Computed values

[DFT (r2SCAN)] NbVCrRu (P4mm): ρ × λ (worst axis) = 16.0 ×10⁻¹⁶ Ω m², current spin polarization = 2 %
[DFT (r2SCAN)] half-Heusler ZrCoSb (F-43m): C11 = 293 GPa, C12 = 72.6 GPa, C44 = 73.0 GPa
[DFT (r2SCAN)] TiRuGa (I4mm): average atomic basin volume of titanium from Bader analysis = 9.8 Å³, average atomic basin volume of ruthenium from Bader analysis = 19.0 Å³, average atomic basin volume of gallium from Bader analysis = 14.9 Å³
[BEEF-vdW] InGa2B2As5 (R3m): E_form = 0.09 eV per atom